{"compound": "Li3CuF6", "space_group": "R3", "method": "MVS", "remark": "doubtful: the cells may be in different spin or electronic states, so their differences needn't come from the stated change", "total magnetic moment per formula unit [μ_B]": 2.0}
{"compound": "SrY2In2", "space_group": "P4/mbm", "method": "DFT-r2SCAN", "total magnetic moment per formula unit [μ_B]": 0.51}
{"compound": "ThCr2Si2-type LaCo2P2", "method": "DFT-PBEsol", "remark": "other calculations of this phase find no net moment", "total magnetic moment per formula unit [μ_B]": 0.78}
{"compound": "FePt2", "space_group": "I4/mmm", "method": "PBEsol+SOC", "total magnetic moment per formula unit [μ_B]": 3.44}
{"compound": "Ag3HgPO4", "space_group": "C2", "method": "HSEsol", "total magnetic moment per formula unit [μ_B]": 0.00}
{"compound": "BaCoF4", "space_group": "Cmc21", "method": "BLYP", "remark": "in its own antiferromagnetic order", "total magnetic moment per formula unit [μ_B]": 0.00}
{"compound": "Li7In3O8", "space_group": "P-3m1", "method": "DFT-r2SCAN", "total magnetic moment per formula unit [μ_B]": 0.00}
{"compound": "Cd2Ge2As3P", "space_group": "C2", "method": "DFT-r2SCAN", "total magnetic moment per formula unit [μ_B]": 0.00}
{"compound": "Ca2NiRhGe2", "space_group": "P-4m2", "method": "DFT-r2SCAN", "total magnetic moment per formula unit [μ_B]": 0.88}
{"compound": "La3NiGe3", "space_group": "C2/m", "method": "DFT-r2SCAN", "total magnetic moment per formula unit [μ_B]": 1.06}
{"compound": "FrUTaO6", "space_group": "P21/m", "method": "DFT-PBEsol", "total magnetic moment per formula unit [μ_B]": 0.00}
{"compound": "MgSbS2Br", "space_group": "C2/m", "method": "r2SCAN+rVV10", "total magnetic moment per formula unit [μ_B]": 0.00}
{"compound": "Cd4AsSe2I", "space_group": "I-42m", "method": "r2SCAN+rVV10", "total magnetic moment per formula unit [μ_B]": 0.00}
{"compound": "Na2HgCl4", "space_group": "Fd-3m", "method": "r2SCAN+rVV10", "total magnetic moment per formula unit [μ_B]": 0.00}
{"compound": "3R-indium zinc sulfide", "method": "r2SCAN+rVV10", "total magnetic moment per formula unit [μ_B]": 0.00}
{"compound": "LaBC5", "space_group": "C2221", "method": "DFT-r2SCAN", "total magnetic moment per formula unit [μ_B]": 0.00}
{"compound": "Cu3AsS4", "space_group": "Pmn21", "method": "DFT-r2SCAN", "total magnetic moment per formula unit [μ_B]": 0.00}
{"compound": "Li3Pd2Cu", "space_group": "P-3m1", "method": "DFT-r2SCAN", "total magnetic moment per formula unit [μ_B]": 0.00}
{"compound": "Ba2ScHO3", "space_group": "I4mm", "method": "r2SCAN+rVV10", "total magnetic moment per formula unit [μ_B]": 0.00}
{"compound": "InAlSe3", "space_group": "P61", "method": "DFT-HSE06", "total magnetic moment per formula unit [μ_B]": 0.00}
{"compound": "In2ZrI6", "space_group": "P21/c", "method": "DFT-r2SCAN", "total magnetic moment per formula unit [μ_B]": 0.00}
{"compound": "antifluorite potassium hexabromorhenate(IV)", "method": "optB86b-vdW", "remark": "not the ground state", "total magnetic moment per formula unit [μ_B]": 3.00}
{"compound": "BaSrPdO3", "space_group": "Imm2", "method": "DFT-r2SCAN", "total magnetic moment per formula unit [μ_B]": 0.00}
{"compound": "LaCoBi2", "space_group": "P4/nmm", "method": "EV93", "remark": "another spin order may be lower", "total magnetic moment per formula unit [μ_B]": 1.07}
{"compound": "CaPt", "space_group": "Pm-3m", "method": "DFT-r2SCAN", "total magnetic moment per formula unit [μ_B]": 0.00}
{"compound": "Sc3Ru4In", "space_group": "Im-3m", "method": "revTPSS", "total magnetic moment per formula unit [μ_B]": 0.00}
{"compound": "Ni2MnSi", "space_group": "Fm-3m", "method": "DFT-r2SCAN", "total magnetic moment per formula unit [μ_B]": 4.29}
{"compound": "indium(II) selenide", "space_group": "I4/mmm", "method": "r2SCAN+rVV10", "total magnetic moment per formula unit [μ_B]": 0.00}
{"compound": "Sr2MoO5", "space_group": "C2/m", "method": "DFT-r2SCAN", "total magnetic moment per formula unit [μ_B]": 0.00}
{"compound": "BaPt2O5", "space_group": "C2/c", "method": "DFT-r2SCAN", "total magnetic moment per formula unit [μ_B]": 0.00}
{"compound": "L10 NiPd", "method": "TM", "total magnetic moment per formula unit [μ_B]": 1.08}
{"compound": "Cr2WSe5", "space_group": "P-3", "method": "r2SCAN+rVV10", "remark": "the magnetic order is undecided", "total magnetic moment per formula unit [μ_B]": 6.0}